First-principles data

Formula  Space group  System  Method  Remark  Result
Nb3Ru5B2  P4/mbm  -  r²SCAN  -  real part of the dielectric function at 633 nm 26; imaginary permittivity ε″ at 633 nm 32
Sc3Mg2Pd3  Immm  -  r²SCAN  -  Sc 3d partial density of states at the Fermi level per eV per Sc atom 0.68; Pd 4d partial density of states at the Fermi level per eV per Pd atom 0.16
LaAuTeS  R-3m  -  r2SCAN+SOC  The undoped crystal's own electrons and holes change the coefficient by 10 μV/K or more up to 10¹⁹ per cm³ at 300 K, up to 10²⁰ at 600 K and up to 10²⁰ at 900 K, and the second set's often at heavier doping and lower temperature too. Those values, of which some even have their sign reversed, hang on the gap, and on giving electrons and holes the same relaxation time. r2SCAN can close a real gap  intrinsic S at room temperature (DOS scattering model) -101 μV K⁻¹; intrinsic S at T = 600 K (DOS scattering model) -102 μV K⁻¹; intrinsic S at T = 900 K (DOS scattering model) -87 μV K⁻¹
SrCaCu(PO4)2  P-1  -  r2SCAN+U  without scattering by spins  BTE-calculated LTC along the a axis at room temperature using r2SCAN+U 2.34 W m⁻¹ K⁻¹; lattice contribution to the thermal conductivity along b at room temperature (Peierls–Boltzmann equation, r2SCAN with a Hubbard U correction) 2.38 W m⁻¹ K⁻¹; κL along c at room temperature (r2SCAN+U, phonon BTE) 2.45 W m⁻¹ K⁻¹; lattice thermal conductivity along the most conductive direction at room temperature (BTE, r2SCAN+U) 3.01 W m⁻¹ K⁻¹; average κL at room temperature without isotope scattering (r2SCAN+U, phonon BTE) 2.49 W m⁻¹ K⁻¹
AsFCl2  Cm  at 1.5 GPa  HSE06+D3(BJ)  -  lowest ω_opt(Γ) (< 0 if imaginary) 77.30 cm-1
YbCo2Ge2  I4/mmm  -  r²SCAN  -  R at λ = 450 nm 44 %; R at λ = 550 nm 38 %; R at λ = 633 nm 47 %; R at λ = 650 nm 48 %
Fr2AgAlF6  Fm-3m  -  r²SCAN  -  splitting of the top two valence bands 0.00 eV
TaMnPt14  P4/mmm  -  r²SCAN  -  modulus of the manganese nuclear quadrupole coupling e²Qq/h 3.80 MHz; maximum manganese nuclear quadrupole resonance (NQR) frequency 1.14 MHz